First-principles data

compound, symmetry, theory, high-energy cut-off of the phonon spectrum [meV]
Pt6TiY, "P4/mmm, #123", PBEsol + spin-orbit coupling, 30
iridium ditelluride, "C2/m, #12", PBEsol + spin-orbit coupling, 26
CrB-type NdPt, -, DFT (r2SCAN), 18
Nb5N6, P63/mcm, DFT (r2SCAN), 84
Ag3Pt, "Pm-3m, #221", DFT (r2SCAN), 23
BaZnIn2Sn, I4mm, PBEsol + spin-orbit coupling, 23